DFT results

At the r²SCAN+U level, rhombohedral RuMn₂Ba₃O₉ (R3m, no. 160) shows a 2p-projected electron count per O site in the occupied bands of 5.0 and a centre of gravity of the occupied O 2p states with respect to the top of the valence band of -3.93 eV.
According to DFT-r2SCAN, monoclinic BiPbBaSbO₆ (P2₁, no. 4) (remark: with spin-orbit coupling) has an energy above the convex hull of competing phases of 33 meV atom⁻¹.
According to r²SCAN with spin–orbit coupling, Fr2NaTlI6 (Fm-3m) has a valence-band spin splitting of 0.00 meV, a VB spin-splitting coefficient α of 0.00 eV Å, a conduction-band spin splitting Δ_c of 0.00 meV and a CB spin-splitting coefficient α of 0.00 eV Å.
According to r²SCAN shifted to the HSE06 gap, CuInHfS3 (P21/m) has a static refractive index n(0) of 2.94, an optical permittivity ε_opt of 8.66, a refractive index at 589 nm of 3.38, a double refraction at long wavelengths of 0.179, a birefringence value (Δn) at λ = 589 nm of 0.314 and a direct-transition absorption onset at α = 1 × 10⁴ cm⁻¹ of 1.76 eV.